Calculated properties

Mn2Ge (P63/mmc), dilute P solute; r2SCAN (remark: it replaces Ge; with a chemical potential of -0.36 eV for the replaced atom); heat of solution ΔH_sol from the pure element: -0.85 eV
bismuth-II, dilute Cu dopant; r²SCAN+rVV10 (remark: it replaces Bi); heat of solution ΔH_sol from the pure element: 1.00 eV; relaxation volume ΔV_rel: -12.4 Å³ per solute atom
FeIr3 (Pm-3m), dilute Si solute; r2SCAN (remark: it replaces Ir; with a chemical potential of -0.03 eV for the replaced atom); heat of solution ΔH_sol from the pure element: -0.66 eV
3R-niobium diselenide (No. 160), dilute Mn dopant; r²SCAN+rVV10 (remark: it replaces Nb; with a chemical potential of -2.66 eV for the replaced atom); heat of solution ΔH_sol from the pure element: -1.02 eV
ω-tungsten diboride, dilute Ge dopant; r2SCAN (remark: it replaces B; with a chemical potential of -0.25 eV for the replaced atom); heat of solution ΔH_sol from the pure element: 2.83 eV
A15 Cr3Ge, dilute Ru dopant; r2SCAN (remark: it replaces Cr; with a chemical potential of 0.0 eV for the replaced atom); heat of solution ΔH_sol from the pure element: -0.27 eV
YCuAl (No. 189), dilute Te dopant; r2SCAN (remark: it replaces Cu; with a chemical potential of -0.52 eV for the replaced atom); heat of solution ΔH_sol from the pure element: -1.67 eV
Nb5N6 (P63/mcm), dilute Te solute; r2SCAN (remark: it replaces Nb; with a chemical potential of -1.92 eV for the replaced atom); heat of solution ΔH_sol from the pure element: 5.39 eV
SRO (No. 62), dilute substitutional N impurity at the O site (N(O)); r2SCAN (remark: with a chemical potential of -1.98 eV for the replaced atom); heat of solution ΔH_sol from the pure element: 0.67 eV
alpha-tungsten monoboride, dilute Si dopant; r2SCAN (remark: it replaces B; with a chemical potential of -0.72 eV for the replaced atom); heat of solution ΔH_sol from the pure element: 1.63 eV
niobium arsenide (No. 109), dilute Sn dopant; r2SCAN (remark: it replaces As; with a chemical potential of -1.25 eV for the replaced atom); heat of solution ΔH_sol from the pure element: 1.16 eV
NiCu3 (Pm-3m), dilute Mn solute; r2SCAN (remark: it replaces Cu; with a chemical potential of 0.0 eV for the replaced atom); heat of solution ΔH_sol from the pure element: -0.49 eV